Ag2GaSbS4 in Pmn2_1
functional: DFT-r2SCAN
highest phonon frequency: 393 cm-1
highest longitudinal phonon frequency at gamma: 385 cm-1
mean phonon frequency: 169 cm-1
Debye temperature of the mean phonon frequency: 325 K
widest phonon gap: 22 cm-1
zero point energy: 31.5 meV/atom

Ga2Al2GeO8 in C2/m
functional: DFT-r2SCAN
highest phonon frequency: 908 cm-1
highest longitudinal phonon frequency at gamma: 908 cm-1
mean phonon frequency: 446 cm-1
Debye temperature of the mean phonon frequency: 856 K
widest phonon gap: 0 cm-1
zero point energy: 83.0 meV/atom